Computed values

P4O8 (space group C2/c, no. 15) by r2SCAN+rVV10 shifted to the HSE06 gap → direct absorption edge (α = 1 μm⁻¹) 5.65 eV, calculated E_onset − Eg 0.02 eV, direct absorption edge (α = 10 μm⁻¹) 6.39 eV, α_dir(589 nm) 0.00 per μm, photovoltaic efficiency limit of a 0.5 μm film from direct optical transitions 0.0 %
NaAgPtF6 (space group P-31c) by r2SCAN shifted to the HSE06 gap → direct absorption edge (α = 1 μm⁻¹) 3.74 eV, calculated E_onset − Eg 0.17 eV, direct absorption edge (α = 10 μm⁻¹) 3.81 eV, α_dir(589 nm) 0.00 per μm, photovoltaic efficiency limit of a 0.5 μm film from direct optical transitions 0.5 %
NaMnBrCl2 (space group Cmcm, no. 63) by r2SCAN+U shifted to the HSE06 gap → direct absorption edge (α = 1 μm⁻¹) 5.29 eV, calculated E_onset − Eg 0.49 eV, direct absorption edge (α = 10 μm⁻¹) 5.53 eV, α_dir(589 nm) 0.00 per μm, photovoltaic efficiency limit of a 0.5 μm film from direct optical transitions 0.0 %
MnC6O2N6H8 (space group C2/m, no. 12) by r2SCAN+rVV10 shifted to the HSE06 gap → direct absorption edge (α = 1 μm⁻¹) 5.26 eV, calculated E_onset − Eg 0.12 eV, direct absorption edge (α = 10 μm⁻¹) 6.62 eV, α_dir(589 nm) 0.00 per μm, photovoltaic efficiency limit of a 0.5 μm film from direct optical transitions 0.0 %